DFT results

Task: estimate the PBEsol result for Al5Ni4Ti (P4/mmm, No. 123).
Answer: cell volume 125.2 Å³, number of formula units Z 1 and volume per atom 12.52 Å³

Q: What does r2SCAN give for Zn3(BO3)(PO4) (P-6)?
A: The cell volume (Z = 6) is 800.6 Å³ and the volume per atom is 11.12 Å³.

Q: What does r2SCAN+SOC give for Mg2PbSe4 (I-42m, No. 121)?
A: The cell volume (Z = 2) is 412.2 Å³.

Q: What does r2SCAN give for zinc-blende Si0.5Ge0.5?
A: The cell volume (8 atoms) is 171.6 Å³ and the volume per atom is 21.46 Å³.